Within r2SCAN with spin–orbit coupling, cinnabar-type HgSe [P3221] (remark: The undoped crystal's own electrons and holes change the coefficient by 10 μV/K or more up to 10¹⁸ per cm³ at 900 K, and the second set's often at heavier doping and lower temperature too. Those values hang on the gap, and on giving electrons and holes the same relaxation time. r2SCAN usually makes a gap too narrow. HSE06 gives these bands a gap of 1.40 eV) is found to have an undoped electrical conductivity over relaxation time along the a axis at 600 K of 0.00036 ×10¹⁸ per Ω m s, an undoped electrical conductivity over relaxation time along the a axis at 900 K of 0.018 ×10¹⁸ per Ω m s, an undoped electrical conductivity over relaxation time along the c axis at 600 K of 0.00046 ×10¹⁸ per Ω m s and an undoped electrical conductivity over relaxation time along the c axis at 900 K of 0.022 ×10¹⁸ per Ω m s.